Computed values

Within HSEsol, CaAs (space group #189) is found to have a calculated energy gap of 0.4 eV. TaLuS2 (space group #187) was studied in PET-OMat-S (machine-learned potential), where its volume equals 21 A^3/atom. Experimentally, TeO2 (α, P41212) has an optical gap of 3.75 eV. TeO2 (space group #14) (temperature: 300, bands: hse06, carriers: holes, doping: 19) was studied in derived from HSE06 and from r²SCAN's bands fitted to HSE06's (with spin-orbit coupling), where its calculated SOC-corrected band gap equals 3.43 eV. Within HSE06, alpha-Zr2N2S (biaxially strained by +2% in the (0001) plane) is found to have a calculated lowest direct band-gap energy E_dir of 2.528 eV. hcp Y (space group P63/mmc) (at 1.5 GPa) was studied in BLYP, where its near-Fermi-level density of states (DOS, window half-width ≈ 0.2 eV) equals 1.935 states/eV per atom, its average band velocity magnitude at E_F equals 2.619 10⁵ m/s, its Drude plasma energy ħω_p averaged over directions equals 4.388 eV, its free-carrier plasma energy in the ab plane equals 3.715 eV, its ω_p ∥ c equals 5.493 eV and its product of resistivity and electron mean free path, averaged over directions equals 9.026 10⁻¹⁶ Ω m². Within r²SCAN, K2P4O11 (space group Fdd2) is found to have a density of 2.27 g/cm^3 and an E_coh per atom of 5.04 eV/atom. Within HSE06, Zn2PO4 (space group P-1) is found to have a calculated energy gap of 3.4 eV. Within r²SCAN+U, Sr2FeTaO6 (space group #87) is found to have a maximum magnetic moment on an individual atom of 4.03 Bohr magnetons, a saturation magnetization of 0.00 T and an energy change from FM to the most stable non-FM ordering of -23 meV per magnetic atom. Li2CrO3 (space group #70) was studied in r²SCAN+U, where its maximum magnetic moment on an individual atom equals 1.67 Bohr magnetons, its saturation magnetization equals 0.00 T and its energy change from FM to the most stable non-FM ordering equals -9 meV per magnetic atom. Within r²SCAN+U, Li3Cr2O5 (space group #1) is found to have a density of 3.98 g/cm^3. Within r²SCAN+D4, Y2GeTe7 (space group #6) is found to have an E_form of -0.8 eV/atom. Within r²SCAN+rVV10, Rb2HgO2 (space group I4/mmm) is found to have a density of 5.67 g/cm^3, an E_compound − E_competing phases of -237 meV atom⁻¹ and an E_coh per atom of 2.81 eV/atom.